tetragonal LaCoAs [I41md, No. 109]
functional: PBEsol
conventional cell volume: 235.7 Å³
number of atoms in the cell: 12

Zr3In2Ga [P4/mmm]
functional: r2SCAN
conventional cell volume: 125.1 Å³
number of formula units Z: 1